First-principles data

Calculations on La2Cl5 (P21/m, monoclinic) with r²SCAN+rVV10 yield a phonon contribution to the entropy (T = 50 K) of 28.7 J/(mol K), a phonon contribution to the entropy (T = 100 K) of 88.9 J/(mol K), a phonon contribution to the entropy (T = 200 K) of 185.5 J/(mol K), a phonon contribution to the entropy (T = 298 K) of 249.9 J/(mol K), a phonon contribution to the entropy (T = 600 K) of 368.9 J/(mol K) and a phonon contribution to the entropy (T = 1000 K) of 457.8 J/(mol K). With DFT (r2SCAN), we obtain for LuNaP2S6 (P-1, triclinic) a CV,m at 50 K of 61 J/(mol K), a CV,m at 100 K of 125 J/(mol K), a CV,m at 200 K of 187 J/(mol K), a CV,m at 298 K of 214 J/(mol K), a CV,m at 600 K of 239 J/(mol K) and a CV,m at 1000 K of 245 J/(mol K). Calculations on CuNaKS2 (Cmc21, orthorhombic) with PBEsol+DMFT yield a γ of 7.075 mJ/(mol K²). Calculations on Al5Mn2Ge5 (Cmcm, orthorhombic) with DFT (r2SCAN) yield a ΔE_hull of 115 meV per atom, a cohesive energy per atom of 3.68 eV per atom, a density of states at the Fermi energy of 0.34 per eV per atom, a band value of the electronic specific heat coefficient of 9.6 mJ/(mol K²) and a crystallographic density Dx of 5.13 g/cc.